compound & space group & theory & remark & magnetization M [μ_B/atom] \\
\hline
PtGe2O6 & P42/mnm & DFT-r2SCAN & - & 0.00 \\
CsHgI$_{3}$ & P4$_{3}$32, No. 212 & DFT-PBE & - & 0.00 \\
Ag3CoCl8 & R-3 & r2SCAN+U & - & 0.50 \\
rock-salt EuTe & - & DFT-PBE & - & 3.50 \\
SrCuAg & Imm2, No. 44 & DFT-r2SCAN & - & 0.00 \\
Pt$_{2}$PbSn & P$\bar{6}$m2, No. 187 & DFT-r2SCAN & - & 0.00 \\
YIr$_{3}$GaSi & Pmma, No. 51 & DFT-r2SCAN & - & 0.00 \\
CoFe$_{2}$HfO$_{6}$ & R3, No. 146 & r2SCAN+U & - & 0.70 \\
ThPt$_{5}$Sn & R$\bar{3}$m, No. 166 & DFT-PBEsol & - & 0.00 \\
Ni$_{2}$BeSi & Fm$\bar{3}$m, No. 225 & DFT-r2SCAN & - & 0.00 \\
PbCuScS$_{3}$ & C2/m, No. 12 & DFT-r2SCAN & - & 0.00 \\
AgAl3Te5 & P1 & DFT-HSE06 & - & 0.00 \\
La$_{5}$Pb$_{3}$Br & P6$_{3}$/mcm, No. 193 & DFT-PBE & - & 0.17 \\
β-Ag$_{2}$HgI$_{4}$ & - & HSE06+D3 & - & 0.00 \\
SrBeSi & P$\bar{6}$m2, No. 187 & r2SCAN+rVV10 & - & 0.00 \\
RbSc(SO$_{4}$)$_{2}$ & R$\bar{3}$, No. 148 & DFT-r2SCAN & - & 0.00 \\
Sr$_{3}$Lu$_{9}$O$_{15}$N & Pm, No. 6 & DFT-HSE06 & - & 0.00 \\
Na3NbO4 & C2/m & DFT-r2SCAN & - & 0.00 \\
CaScMoO4 & Imma & r2SCAN+U & - & 0.00 \\
rhombohedral GdNa$_{3}$Br$_{6}$ & #148 & DFT-r2SCAN & the magnetic order is undecided & 0.70 \\
LaFeTeO$_{6}$ & P312, No. 149 & r2SCAN+U & - & 0.00 \\
Ti$_{4}$GaAs & I422, No. 97 & DFT-r2SCAN & - & 0.00 \\
AlSe & P63/mmc & DFT-HSE06 & - & 0.00 \\
Pd$_{4}$Be$_{3}$Al & P4/mmm, No. 123 & DFT-r2SCAN & - & 0.00 \\